Computed values

Compound; Symmetry; Theory; Remark; Total spin moment [μB per formula unit]
Ni4ScCe; #216; DFT-r2SCAN; -; 0.43
Cd3Au2; #164; DFT-r2SCAN; -; 0.00
NiCoScGe2; #119; DFT-PBEsol; another spin order may be lower; 0.87
FeLiCs2Cl6; #225; DFT-PBEsol; not the ground state; 5.0
LaSn6Ru3IrTe6; R-3; DFT-r2SCAN; -; 0.00
LaPd3O4; Pm-3n; DFT-r2SCAN; -; 0.00
LaN; Pnma; optB88-vdW; -; 0.00
RuKO4; #88; DFT-r2SCAN; -; 0.00
FeMn2Ag3O6; #164; PBE+U; -; 0.00
Pt4SrP6; #148; DFT-r2SCAN; -; 0.00
Ti4Co3CaO12; #146; r2SCAN+U; the magnetic order is undecided; 9.0
AuLiTe; #129; DFT-r2SCAN; -; 0.00
RbYHf2O6; P4/mmm; r2SCAN+rVV10; -; 0.00
B2 AlFe; -; r2SCAN+rVV10; other calculations of this phase find no net moment; 0.76
CeLaK2Te4; #10; r2SCAN+rVV10; -; 0.00
CoKSbF6; #143; r2SCAN+U; -; 3.00